r²SCAN predicts that the (10-10) facet of NaBaPdH3 (space group #194) (outermost layer BaPdH, subsurface 2 H, from the bulk band edges) has a surface ionization energy of 3.16 eV.

r²SCAN predicts that the (010) facet of TiW2O8 (space group #13) has a surface ionization energy of 9.03 eV.

r²SCAN predicts that the (102) facet of Zn2OS (space group #122) has a surface ionization energy of 6.20 eV.

HSE gives the (100) facet of arsenopyrite-type RuSbTe (space group #14) (outermost layer Te, subsurface Ru, from the bulk band edges) a surface ionization energy of 5.81 eV.